Ba2Pd2Ga intermetallic (space group Immm) was studied in r2SCAN, where its calculated bandgap equals 0.00 eV. Hg5ZnSe2Te4 (space group P3m1) (on the lattice of Cd5ZnSe2Te4) was studied in SCAN+rVV10, where its calculated bandgap equals 0.00 eV. As measured, unstrained S (Fddd) has a band gap of 2.5 eV. Within HSE06+D3(BJ), S (space group P2_1/c) (-3.6% biaxial strain in the (100) plane) is found to have a calculated bandgap of 3.25 eV. SrGe(PO4)2 (space group C2/m) was studied in HSE06, where its calculated bandgap equals 6.43 eV.